r2SCAN meta-GGA gives Zr6MoSn (Pm-3) a mean atomic volume of 22 A^3/atom. r2SCAN meta-GGA predicts that Nb3Na2Cl9 (C2/m) has a mean atomic volume of 24 A^3/atom. r2SCAN meta-GGA predicts that ScZr2Al (I-4m2) has a mean atomic volume of 21 A^3/atom. r2SCAN meta-GGA gives Ag2Cu (I4/mmm) a mean atomic volume of 15 A^3/atom.